Compound & Space group & Theory & Remark & Result \\
\hline
CuF3 & R-3c & GGA-PBEsol & - & unit cell volume (hexagonal axes) 287.4 Å³; number of atoms in the cell 24 \\
beta-PbO$_2$ & P4$_2$/mnm & SG4 & - & unit cell volume 85.32 Å³; number of formula units Z 2 \\
HfZrH$_4$ & P4/mmm & PET-MAD-S 1.6 (machine-learned potential) & - & unit cell volume 53.88 Å³; number of formula units Z 1 \\
3R-NbSe2 & R3m & r2SCAN+D4 & - & unit cell volume (hexagonal axes, 9 atoms) 205.1 Å³ \\
Fe2Co2PdNi3 & Pmm2 & EAM (force field) & - & unit cell volume 93.95 Å³; number of atoms in the cell 8 \\
Co$_2$NiAgAl$_4$ & Pmm2 & GGA-PBEsol & - & unit cell volume 100.1 Å³; number of formula units Z 1; volume per atom 12.52 Å³ \\
La$_6$InPb$_2$ & P$\bar{6}$2m & GGA-PBEsol & - & unit cell volume 293.4 Å³; number of formula units Z 1 \\
CdSn$_3$ & I4/mmm & rev-vdW-DF2 & - & unit cell volume 212.1 Å³; number of formula units Z 2 \\
magnetite (Fe3O4) & Fd-3m & SevenNet-0 (machine-learned potential) & not the ground state & unit cell volume 627.5 Å³; number of formula units Z 8 \\
orthorhombic Ag2SO4 & Fddd & GGA-PBEsol & - & unit cell volume 754.6 Å³; number of formula units Z 8 \\
Co$_3$NiPt$_4$ & I4/mmm & r²SCAN & - & unit cell volume (Z = 2) 213.0 Å³ \\
spinel ZnGa$_2$O$_4$ & - & GGA-PBE & - & unit cell volume 606.3 Å³; number of atoms in the cell 56; volume per atom 10.83 Å³ \\
YNi$_4$Sn & Cmmm & HSEsol & - & unit cell volume 174.7 Å³; number of atoms in the cell 12 \\
zinc-blende BeSe & F-43m & HSE06+D3 & - & unit cell volume (8 atoms) 131.1 Å³ \\
Sr2PdSi2 & C2/m & r²SCAN & - & unit cell volume 501.4 Å³; number of atoms in the cell 20; volume per atom 25.07 Å³ \\
HfMoB$_4$ & P6/mmm & TM & - & unit cell volume 54.99 Å³; number of atoms in the cell 6 \\
Na$_3$IrAu$_2$Sn$_3$ & P$\bar{6}$2m & r²SCAN & - & unit cell volume 193.0 Å³; number of formula units Z 1 \\
Ti3CN2 & Immm & GGA-PBEsol & - & unit cell volume 113.8 Å³; number of atoms in the cell 12 \\
Cu$_2$In & P4/nmm & GGA-PBEsol & - & unit cell volume 91.39 Å³; number of formula units Z 2 \\
hexagonal U$_2$Mo & - & GGA-PBE & - & unit cell volume 55.26 Å³; number of atoms in the cell 3 \\
MgBe$_3$S$_3$Se & Pmm2 & mBEEF & - & unit cell volume 135.1 Å³; number of formula units Z 1 \\
HgZn$_2$WN$_4$ & Pmn2$_1$ & r²SCAN & - & unit cell volume (16 atoms) 213.3 Å³ \\
MnNiP & P4/nmm & PET-OMat-S (machine-learned potential) & - & unit cell volume 68.53 Å³; number of atoms in the cell 6; volume per atom 11.42 Å³ \\
Sn & P2$_1$/m & PET-OMat-S (machine-learned potential) & - & unit cell volume (10 atoms) 381.4 Å³ \\